Computed values

At the rVV10 level, C$_{6}$H$_{3}$I$_{2}$NO$_{3}$ (P-1, triclinic) shows a formation energy from the elements of -0.22 eV per atom.